Simulation summary

L12 Fe3Ni (space group Pm-3m) | DFT (r2SCAN) | unit cell volume (Z = 1) 46.64 Å³